LAK run on CdHgSe2 [P4/mmm] finished: cell volume = 100.7 Å³, number of formula units Z = 1
PET-OMat-S (machine-learned potential) run on LiZrCoPb [P42/mmc] finished: cell volume = 134.0 Å³, number of formula units Z = 2
r2SCAN+rVV10 run on TlNaPo [Pnma] finished: cell volume (Z = 4) = 395.2 Å³
LAK run on CoW [P4/mmm] finished: cell volume = 26.38 Å³, number of formula units Z = 1
PBE run on KCuMn3S4 [Ima2] finished: cell volume = 834.8 Å³, number of atoms in the cell = 36, volume per atom = 23.19 Å³
vdW-DF2 run on BaO₄ [C2/c] finished: cell volume (20 atoms) = 303.7 Å³
r2SCAN run on Ge7Si4C3 [R3m] finished: cell volume (hexagonal axes) = 722.4 Å³, number of formula units Z = 3
r2SCAN+rVV10 run on CrVO3 [R3c] (remark: not the ground state) finished: cell volume (hexagonal axes) = 297.8 Å³, number of formula units Z = 6
r2SCAN run on elpasolite CeNaCs₂Br₆ finished: cell volume (Z = 4) = 1538 Å³
PET-OMAD-S (machine-learned potential) run on scheelite-type TcAgO₄ [I4₁/a] finished: cell volume (Z = 4) = 314.9 Å³, volume per atom = 13.12 Å³
HSEsol run on GaInLiNaS₄ [I4̄] finished: cell volume = 365.8 Å³, number of formula units Z = 2, volume per atom = 22.86 Å³
PBEsol run on MgYAu2Hg2 [P-3m1] finished: cell volume (6 atoms) = 124.3 Å³